Simulation summary

VIr2 (space group C2/m) by DFT (r2SCAN) → cell volume (12 atoms) 165.8 Å³, volume per atom 13.82 Å³
hexagonal K3P (space group #194) by r2SCAN+rVV10 → unit cell volume (Z = 2) 273.3 Å³, volume per atom 34.16 Å³
rock-salt BAs by GFN1-xTB (tight binding) → unit-cell volume 91.93 Å³, number of formula units Z 4, volume per atom 11.49 Å³
hexagonal LaMg3Si2 (space group #191) by DFT (PBEsol) → unit-cell volume 128.4 Å³, number of atoms in the cell 6